Calculated properties

Hf8MnCo2Ni (C222); DFT (PBE); E_form: -0.25 eV atom⁻¹
Be2Si2As3P (C2); r2SCAN with spin–orbit coupling; electrical conductivity per relaxation time σ/τ of the undoped material in its most conductive direction at 600 K: 6.4e-05 ×10¹⁸ per Ω m s; electrical conductivity per relaxation time σ/τ of the undoped material in its most conductive direction at 900 K: 0.0061 ×10¹⁸ per Ω m s; relaxation-time-normalized conductivity at 600 K (undoped, second-highest principal value): 4.5e-05 ×10¹⁸ per Ω m s; relaxation-time-normalized conductivity at 900 K (undoped, second-highest principal value): 0.0049 ×10¹⁸ per Ω m s; undoped electrical conductivity normalised by relaxation time τ (third principal axis, 600 K): 4.4e-05 ×10¹⁸ per Ω m s; undoped electrical conductivity normalised by relaxation time τ (third principal axis, 900 K): 0.0048 ×10¹⁸ per Ω m s
Ce2K3LaSe6 (C2/m); r2SCAN+rVV10; per-atom electron population of the occupied Ce(4f) states: 1.2; occupied Ce 4f band centre relative to the VBM: -0.23 eV; per-atom electron population of the occupied Se(4p) states: 4.8; occupied Se 4p band centre relative to the VBM: -2.59 eV
Bi2O10Te2W (C2/c); r2SCAN+rVV10; square root of the per-axis mean-square displacement (MSD) of Bi at 298 K: 0.088 Å; square root of the per-axis mean-square displacement (MSD) of W at 298 K: 0.076 Å; square root of the per-axis mean-square displacement (MSD) of Te at 298 K: 0.079 Å; square root of the per-axis mean-square displacement (MSD) of O at 298 K: 0.105 Å